## VNi2Pt8 (space group #12)
r2SCAN results
magnetization: 0.14 T
Fermi-level spin polarization: -38 %

## Rh3Cu4 (space group I4/mmm), (110) surface, 3.8 Å film
LDA results
density of states within about 0.2 eV of the Fermi energy: 1.657 states/eV per atom